First-principles data

* Gd3HfO (space group P-4m2): HSEsol net magnetic moment μ 0.00 μB/atom
* GdBe13 (space group Fm-3c): r2SCAN net magnetic moment μ 0.00 μB/atom
* NbNi14Sn (space group P4/mmm): r2SCAN net magnetic moment μ 0.39 μB/atom
* LiTiPt2 (space group I4/mmm): r2SCAN net magnetic moment μ 0.00 μB/atom
* rock-salt ScBi (space group Fm-3m): r²SCAN+rVV10 net magnetic moment μ 0.00 μB/atom
* NaCu2H3S2O10 (space group C2/m): r2SCAN net magnetic moment μ 0.00 μB/atom
* α-aluminum fluoride: r2SCAN net magnetic moment μ 0.00 μB/atom
* CsGdCoO3 (space group Cmcm): r²SCAN+U net magnetic moment μ 0.67 μB/atom
* ordered Ba2.5Sr2.5Bi3 (space group Amm2): r²SCAN+rVV10 net magnetic moment μ 0.12 μB/atom
* CaHoTl2 (space group P4/mmm): r2SCAN (remark: 4f moments left out) net magnetic moment μ 0.00 μB/atom
* lithium manganese phosphate (space group Pnma): r²SCAN+U net magnetic moment μ 0.00 μB/atom
* Cr3WSb8 (space group P422), -1.2% biaxial strain in the (110) plane: r2SCAN net magnetic moment μ 0.79 μB/atom
* carbon dioxide (space group P4_2/mnm): r²SCAN+rVV10 net magnetic moment μ 0.00 μB/atom
* CsCrTe2 (space group R3m), -0.5% biaxial strain in the (0001) plane: r2SCAN net magnetic moment μ 0.75 μB/atom
* MnAl2Pb (space group P63/mmc): PBEsol (remark: doubtful) net magnetic moment μ 0.05 μB/atom
* B2 ZrIr: BEEF-vdW net magnetic moment μ 0.00 μB/atom
* Gd3ReO8 (space group P2_1/c): r2SCAN net magnetic moment μ 0.00 μB/atom
* Sc4GaSbO (space group Cmcm): r2SCAN net magnetic moment μ 0.20 μB/atom
* NbIn5Al (space group P2/m): r2SCAN net magnetic moment μ 0.00 μB/atom
* Na2Sr3NpO6 (space group C2/m): r²SCAN+U net magnetic moment μ 0.25 μB/atom
* KNa2TiF6 (space group P1): r²SCAN+U net magnetic moment μ 0.10 μB/atom
* CsAlAs4 (space group Pnma): HSE06 net magnetic moment μ 0.00 μB/atom
* Li3Fe(O2)3 (space group P6_322): r²SCAN+U net magnetic moment μ 0.00 μB/atom
* ScHfSi (space group Pmc2_1): r2SCAN (remark: the magnetic order is undecided) net magnetic moment μ 0.03 μB/atom
* Hf2MoFe3 (space group R-3m): r2SCAN net magnetic moment μ 0.00 μB/atom
* Ra3CoNb2O9 (space group P-3m1): r²SCAN+U net magnetic moment μ 0.00 μB/atom
* TiTaCr (space group Cmmm): r2SCAN net magnetic moment μ 0.25 μB/atom
* La2Mn12P7 (space group P-6): r2SCAN net magnetic moment μ 0.00 μB/atom
* NbVC (space group P3m1): r2SCAN net magnetic moment μ 0.00 μB/atom
* HgBiSb (space group C2/m): r²SCAN+rVV10 net magnetic moment μ 0.00 μB/atom
* Sc2CrAu9 (space group P4/mmm): vdW-DF2 net magnetic moment μ 0.38 μB/atom
* KAmW4O12 (space group P4/mmm): r²SCAN+U net magnetic moment μ 0.00 μB/atom